Simulation summary

Zn₇Sn₈BiAs₁₆ in I4̄, (1 0 1) face | r²SCAN | E_surf: 0.43 J/m²
FePtSbO₆ in P3̄1c, (101̄0) face, terminated by a half-occupied layer of Fe₂O₄ over PtSbO₄ | r²SCAN+U | E_surf: 1.85 J/m²
ZrIr₆Al₅ in Cmmm, (0 1 0) face, 6.3 Å film | MACE-MPA-0 (machine-learned potential) | E_surf: 1.95 J/m²
Ti6Ge5 in Ibam, (001) surface | r²SCAN | E_surf: 1.69 J/m²